Simulation summary

DFT-r2SCAN run on Sc1 Sr1 Zn2 (space group P4/mmm) finished: abs. cross section per particle volume (small sphere in water, 400–700 nm) = 23 μm²/μm³, abs. cross section per particle volume (small sphere in water, 700–1350 nm) = 7.2 μm²/μm³
DFT-r2SCAN run on Pt1 Si1 (space group P6_3/mmc) finished: abs. cross section per particle volume (small sphere in water, 400–700 nm) = 18 μm²/μm³, abs. cross section per particle volume (small sphere in water, 700–1350 nm) = 8.4 μm²/μm³
DFT-r2SCAN run on Sc3As2P (space group P-3m1) finished: abs. cross section per particle volume (small sphere in water, 400–700 nm) = 12 μm²/μm³, abs. cross section per particle volume (small sphere in water, 700–1350 nm) = 3.9 μm²/μm³
DFT-r2SCAN run on Ni5Pd3 (space group P4/mmm) finished: abs. cross section per particle volume (small sphere in water, 400–700 nm) = 15 μm²/μm³, abs. cross section per particle volume (small sphere in water, 700–1350 nm) = 2.9 μm²/μm³
DFT-r2SCAN run on Hf2 Ir3 Mg2 (space group R-3m) finished: abs. cross section per particle volume (small sphere in water, 400–700 nm) = 19 μm²/μm³, abs. cross section per particle volume (small sphere in water, 700–1350 nm) = 6.1 μm²/μm³
DFT-r2SCAN run on ordered ZnGa1.5Al0.5 (space group P2_1/m) finished: abs. cross section per particle volume (small sphere in water, 400–700 nm) = 6.7 μm²/μm³, abs. cross section per particle volume (small sphere in water, 700–1350 nm) = 2.5 μm²/μm³
DFT-r2SCAN run on Co1 Ga1 Ir2 (space group Fm-3m) finished: abs. cross section per particle volume (small sphere in water, 400–700 nm) = 9.9 μm²/μm³, abs. cross section per particle volume (small sphere in water, 700–1350 nm) = 4.5 μm²/μm³
DFT-r2SCAN run on Fe2P-type Pd2Ge finished: abs. cross section per particle volume (small sphere in water, 400–700 nm) = 15 μm²/μm³, abs. cross section per particle volume (small sphere in water, 700–1350 nm) = 5.9 μm²/μm³
DFT-r2SCAN run on In2 Ni2 Y1 (space group P4/nmm) finished: abs. cross section per particle volume (small sphere in water, 400–700 nm) = 24 μm²/μm³, abs. cross section per particle volume (small sphere in water, 700–1350 nm) = 6.4 μm²/μm³
DFT-r2SCAN run on Ba5AgGa2 (space group I4/mcm) finished: abs. cross section per particle volume (small sphere in water, 400–700 nm) = 36 μm²/μm³, abs. cross section per particle volume (small sphere in water, 700–1350 nm) = 7.4 μm²/μm³
DFT-r2SCAN run on Ag3 In1 Sr1 (space group Cm) finished: abs. cross section per particle volume (small sphere in water, 400–700 nm) = 25 μm²/μm³, abs. cross section per particle volume (small sphere in water, 700–1350 nm) = 4.0 μm²/μm³
DFT-r2SCAN run on Ir6 Ta1 W1 (space group P4/mmm) finished: abs. cross section per particle volume (small sphere in water, 400–700 nm) = 6.2 μm²/μm³, abs. cross section per particle volume (small sphere in water, 700–1350 nm) = 2.9 μm²/μm³
DFT-r2SCAN run on Pd2 Rh1 Zr1 (space group P4/mmm) finished: abs. cross section per particle volume (small sphere in water, 400–700 nm) = 6.8 μm²/μm³, abs. cross section per particle volume (small sphere in water, 700–1350 nm) = 4.0 μm²/μm³
DFT-r2SCAN run on ordered Hf1.5Zr0.5SnC (space group P3m1) finished: abs. cross section per particle volume (small sphere in water, 400–700 nm) = 13 μm²/μm³, abs. cross section per particle volume (small sphere in water, 700–1350 nm) = 6.8 μm²/μm³
DFT-r2SCAN run on MgNi4Ag (space group F-43m) finished: abs. cross section per particle volume (small sphere in water, 400–700 nm) = 19 μm²/μm³, abs. cross section per particle volume (small sphere in water, 700–1350 nm) = 4.7 μm²/μm³
DFT-r2SCAN run on Hf1 Pt1 Rh1 (space group P6_3/mmc) finished: abs. cross section per particle volume (small sphere in water, 400–700 nm) = 9.6 μm²/μm³, abs. cross section per particle volume (small sphere in water, 700–1350 nm) = 5.7 μm²/μm³
DFT-r2SCAN run on Cr1 Si1 Ti1 (space group P-62m) finished: abs. cross section per particle volume (small sphere in water, 400–700 nm) = 10 μm²/μm³, abs. cross section per particle volume (small sphere in water, 700–1350 nm) = 3.2 μm²/μm³
DFT-r2SCAN run on Mo2 Nb3 W2 (space group R-3m) finished: abs. cross section per particle volume (small sphere in water, 400–700 nm) = 11 μm²/μm³, abs. cross section per particle volume (small sphere in water, 700–1350 nm) = 3.9 μm²/μm³
DFT-r2SCAN run on Co1 Mn1 Rh1 Zn1 (space group F-43m) finished: abs. cross section per particle volume (small sphere in water, 400–700 nm) = 12 μm²/μm³, abs. cross section per particle volume (small sphere in water, 700–1350 nm) = 4.3 μm²/μm³
DFT-r2SCAN run on Ag2 Ca1 Sn1 (space group Fm-3m) finished: abs. cross section per particle volume (small sphere in water, 400–700 nm) = 16 μm²/μm³, abs. cross section per particle volume (small sphere in water, 700–1350 nm) = 5.3 μm²/μm³
DFT-r2SCAN run on C1 Mg1 Ru1 Sc2 (space group P4/mmm) finished: abs. cross section per particle volume (small sphere in water, 400–700 nm) = 17 μm²/μm³, abs. cross section per particle volume (small sphere in water, 700–1350 nm) = 3.9 μm²/μm³
DFT-r2SCAN run on As4 Ni3 Sr2 Zn1 (space group P-4m2) finished: abs. cross section per particle volume (small sphere in water, 400–700 nm) = 18 μm²/μm³, abs. cross section per particle volume (small sphere in water, 700–1350 nm) = 11 μm²/μm³
DFT-r2SCAN run on Ga3 Pt1 Rh1 (space group Immm) finished: abs. cross section per particle volume (small sphere in water, 400–700 nm) = 16 μm²/μm³, abs. cross section per particle volume (small sphere in water, 700–1350 nm) = 4.7 μm²/μm³
DFT-r2SCAN run on AgNiSe2 (space group P63/mmc) finished: abs. cross section per particle volume (small sphere in water, 400–700 nm) = 16 μm²/μm³, abs. cross section per particle volume (small sphere in water, 700–1350 nm) = 8.9 μm²/μm³